DFT results

Within r²SCAN, Ru2GeSi [Fm-3m] is found to have a total magnetic moment per formula unit of 0.00 μB.